Computed values

With r2SCAN+rVV10 with HSE06 band edges, we obtain for a WN(0001) contact on La2SiO5(100) (remark: this method failed a lab check: a barrier's change between two metals on one substrate) a ΦBn of 2.10 eV and a ΦBp of 4.14 eV. Calculations on a ZrGe2(001) contact on As2Te3(001) with r2SCAN+rVV10 with HSE06 band edges (remark: this method failed a lab check: a barrier's change between two metals on one substrate) yield a ΦBn of 0.33 eV and a ΦBp of 0.34 eV. Calculations on the Zn/SiGe(001) interface with r2SCAN with HSE06 band edges yield a ΦBn of 0.720 eV and a ΦBp of 0.314 eV. Calculations on a Pt3Te4(0001) contact on MgCN2(01-12) with r2SCAN+rVV10 with HSE06 band edges (remark: this method failed a lab check: a barrier's change between two metals on one substrate) yield a ΦBn of 3.59 eV and a ΦBp of 1.44 eV.